At the r²SCAN level, barium bismuth gallium oxide (Ba$_{2}$BiGaO$_{6}$) [Fm-3m] shows an interband threshold energy E$_{ib}$ of 0.42 eV, a solar absorptance α$_{s}$ (opaque) of 84 %, a light transmittance τ$_{v}$ of a 10 nm layer of 81 % and an average imaginary part of the interband relative permittivity (800–2500 nm) of 2.3.